{"formula": "cubic Dy2O3", "case": "substitutional As on the O site (As_{O}), in the growth limit that most favours this defect", "xc": "r2SCAN with HSE06 band edges", "remark": "further charges may be stable", "defect formation enthalpy with the Fermi energy at midgap [eV]": 3.22}
{"formula": "C6H8CuN6O8", "sg": "P2_1/c", "xc": "r2SCAN+rVV10 shifted to the HSE06 gap", "energy at which direct absorption first reaches 1 per micrometre [eV]": 3.89, "theoretical offset of the absorption onset above the band gap [eV]": 0.15, "energy at which direct absorption first reaches 10 per micrometre [eV]": 4.63, "direct absorption coefficient at 589 nm [per μm]": 0.00, "ideal solar cell efficiency for a 0.5 μm thick absorber with direct absorption only [%]": 0.1}
{"formula": "hexagonal WS2 (0001)/cubic InAs (110), fit 2", "xc": "r2SCAN+rVV10 with HSE06 band edges", "barrier height for holes going from WS2 to InAs [eV]": -0.295, "barrier height for electrons going from InAs to WS2 [eV]": 0.918}
{"formula": "Cs3Mg2HgF9", "sg": "P-3m1", "xc": "r2SCAN meta-GGA", "formation energy per atom [eV atom⁻¹]": -3.06}
{"formula": "Sr2BN2I", "sg": "P21/m", "xc": "r2SCAN meta-GGA", "K0 [GPa]": 37}
{"formula": "tetragonal Cu2ZnSiTe4 (110)/cubic La2Hf2O7 (110)", "xc": "r2SCAN+rVV10 with HSE06 band edges", "barrier height for holes going from Cu2ZnSiTe4 to La2Hf2O7 [eV]": 2.53, "barrier height for electrons going from La2Hf2O7 to Cu2ZnSiTe4 [eV]": -2.49}
{"formula": "Y3RuGa3Ge2 (yttrium ruthenium gallium germanide)", "sg": "P-62m", "case": "(10-10) face, 11.9 Å thick film", "xc": "r2SCAN meta-GGA", "workfunction [eV]": 3.11}
{"formula": "Ca-Pd-In compound Ca3Pd4In4", "sg": "Immm", "xc": "r2SCAN meta-GGA", "real relative permittivity (n² − k²) at 633 nm": -9.4, "Im(ε) at 633 nm": 12}